Task: estimate the an independent-particle absorption spectrum (r2SCAN, shifted to HSE06's gap) result for Sc2WO6 in P2/c (gap: HSE06, wavelength: 589, thickness: 500).
Answer: calculated blueshift of the optical absorption onset from the electronic band gap 0.07 eV, n at 589 nm 2.28 and birefringence at a wavelength of 589 nm 0.104